Calculated properties

SrIn₂P₂(10-10) contacted by YPt₃(110) | r2SCAN+rVV10 with HSE06 band edges (remark: this method failed a lab check: a barrier's change between two metals on one substrate) | barrier height ΦBn 0.97 eV | barrier height ΦBp 0.04 eV
zinc gallate (100) contacted by terbium arsenide (100) | r2SCAN+rVV10 with HSE06 band edges (remark: this method failed a lab check: a barrier's change between two metals on one substrate; 4f levels left out) | barrier height ΦBn 0.79 eV | barrier height ΦBp 3.63 eV
barium on an AlGaSb₂(001) substrate | r2SCAN with HSE06 band edges (remark: this method failed a lab check: a barrier's change between two contacts on one III–V crystal; this method failed a lab check: a barrier's change between two nitrides or other such compounds on Si or Ge) | barrier height ΦBn 0.13 eV | barrier height ΦBp 0.71 eV
YAg on Si(110) | r2SCAN with HSE06 band edges (remark: this method failed its lab check) | barrier height ΦBn 0.19 eV | barrier height ΦBp 0.93 eV
MoIr3 on SiGe(110) | r2SCAN with HSE06 band edges (remark: this method failed its lab check) | barrier height ΦBn 0.55 eV | barrier height ΦBp 0.49 eV
zinc metasilicate (110) contacted by Hf₃Si₂(100) | r2SCAN+rVV10 with HSE06 band edges (remark: this method failed a lab check: a barrier's change between two metals on one substrate) | barrier height ΦBn 1.24 eV | barrier height ΦBp 4.31 eV
ScNi₂ on a H-terminated diamond(110) substrate | r2SCAN with HSE06 band edges (remark: this method failed its lab check) | barrier height ΦBn 4.33 eV | barrier height ΦBp 0.97 eV
PtSn on a zinc oxide (0001) substrate | r2SCAN with HSE06 band edges (remark: this method failed its lab check) | barrier height ΦBn -0.08 eV | barrier height ΦBp 2.58 eV
aluminum fluoride (01−12) (rhombohedral trifluoride structure) covered by lead(111) | r2SCAN+rVV10 with HSE06 band edges | barrier height ΦBn 1.42 eV
Pnma TiSi(110) on P4/nmm CaHCl(001) | r2SCAN+rVV10 with HSE06 band edges (remark: this method failed a lab check: a barrier's change between two metals on one substrate) | barrier height ΦBn 1.48 eV | barrier height ΦBp 3.44 eV
Tl on SiGe(110) | r2SCAN with HSE06 band edges | barrier height ΦBn 0.80 eV | barrier height ΦBp 0.24 eV
monolayer ZrSe2 on Co(0001) | r2SCAN+rVV10 with HSE06 band edges (remark: this method failed a lab check: a barrier's change between two contacts, against spectra) | barrier height ΦBn 0.276 eV | barrier height ΦBp 0.766 eV
scandium diboride on an α-Ga₂O₃(0001) substrate | r2SCAN with HSE06 band edges (remark: this method failed its lab check) | barrier height ΦBn 0.48 eV | barrier height ΦBp 4.15 eV
indium arsenide (110) contacted by tantalum diboride (10-11) | r2SCAN+rVV10 with HSE06 band edges (remark: this method failed a lab check: a barrier's change between two metals on one substrate) | barrier height ΦBn -0.59 eV | barrier height ΦBp 0.88 eV
monolayer WSe2 on Al(100) | r2SCAN+rVV10 with HSE06 band edges (remark: this method failed a lab check: a barrier's change between two contacts, against spectra) | barrier height ΦBn 0.849 eV | barrier height ΦBp 0.90 eV
gallium antimonide (110) contacted by fcc cobalt(110) | r2SCAN+rVV10 with HSE06 band edges (remark: this method failed a lab check: a barrier's change between two metals on one substrate) | barrier height ΦBn 0.52 eV | barrier height ΦBp 0.09 eV
HfRh on an indium phosphide (001) substrate | r2SCAN with HSE06 band edges (remark: this method failed its lab check) | barrier height ΦBn 0.29 eV | barrier height ΦBp 1.05 eV
AgZn on an aluminum nitride (0001) substrate | r2SCAN with HSE06 band edges (remark: this method failed its lab check) | barrier height ΦBn 2.21 eV | barrier height ΦBp 3.40 eV
HoNiSb(110) contacted by dimolybdenum nitride (101) | r2SCAN+rVV10 with HSE06 band edges (remark: this method failed a lab check: a barrier's change between two metals on one substrate; 4f levels left out) | barrier height ΦBn 0.230 eV | barrier height ΦBp 0.184 eV
calcium sulfide (100) contacted by PtCoO₂(0001) | r2SCAN+rVV10 with HSE06 band edges (remark: this method failed a lab check: a barrier's change between two metals on one substrate) | barrier height ΦBn 0.787 eV | barrier height ΦBp 2.61 eV
Ir₂Si on a germanium(111) substrate | r2SCAN with HSE06 band edges | barrier height ΦBn 0.62 eV | barrier height ΦBp 0.03 eV
monolayer MoSSe (S side down) in contact with cadmium(0001) | r2SCAN+rVV10 with HSE06 band edges (remark: this method failed a lab check: a barrier's change between two contacts, against spectra) | barrier height ΦBn 0.197 eV | barrier height ΦBp 1.75 eV
Ba₄Sb₂O(001) contacted by platinum(100) | r2SCAN+rVV10 with HSE06 band edges (remark: this method failed a lab check: a barrier's change between two metals on one substrate) | barrier height ΦBn 0.204 eV | barrier height ΦBp 0.752 eV
La₃In on a 3C-SiC(110) substrate | r2SCAN with HSE06 band edges (remark: this method failed its lab check) | barrier height ΦBn 0.46 eV | barrier height ΦBp 1.76 eV
magnesium carbonate (10−14) (calcite structure) covered by lead(111) | r2SCAN+rVV10 with HSE06 band edges | barrier height ΦBn 2.49 eV
Mo3Ga on InGaP2(001) | r2SCAN with HSE06 band edges (remark: this method failed its lab check) | barrier height ΦBn 0.80 eV | barrier height ΦBp 0.93 eV
calcium oxide (100) contacted by nickel germanide (001) | r2SCAN+rVV10 with HSE06 band edges (remark: this method failed a lab check: a barrier's change between two metals on one substrate) | barrier height ΦBn 2.29 eV | barrier height ΦBp 3.02 eV
MoNi4 on Ga2AsSb(001) | r2SCAN with HSE06 band edges (remark: this method failed its lab check) | barrier height ΦBn 0.22 eV | barrier height ΦBp 0.19 eV
trichromium silicide on an InGaP₂(110) substrate | r2SCAN with HSE06 band edges (remark: this method failed a lab check: a barrier's change between two contacts on one III–V crystal; this method failed a lab check: a barrier's change between two nitrides or other such compounds on Si or Ge) | barrier height ΦBn 0.649 eV | barrier height ΦBp 1.08 eV
P6/mmm YB2(10-11) on P4/mmm K2PdCl4(001) | r2SCAN+rVV10 with HSE06 band edges (remark: this method failed a lab check: a barrier's change between two metals on one substrate) | barrier height ΦBn 0.25 eV | barrier height ΦBp 2.80 eV
AlInAs₂(001) [zincblende (100)] contacted by platinum(100) | r2SCAN+rVV10 with HSE06 band edges (remark: this method failed a lab check: a barrier's change between two metals on one substrate) | barrier height ΦBn 0.531 eV | barrier height ΦBp 0.867 eV
ZrAg on a c-BN(001) substrate | r2SCAN with HSE06 band edges (remark: this method failed its lab check) | barrier height ΦBn 3.14 eV | barrier height ΦBp 2.64 eV